Calculated properties

| compound | space group | system | theory | phononic part of the thermal conductivity for heat flow along the crystallographic a axis [W/m-K] | lattice contribution to the b-axis thermal conductivity [W/m-K] | lattice thermal conductivity along the c axis [W/m-K] |
|---|---|---|---|---|---|---|
| GeSbS | #52 | at a temperature of 600 K | r2SCAN+rVV10 | 1.6 | 1.5 | 0.35 |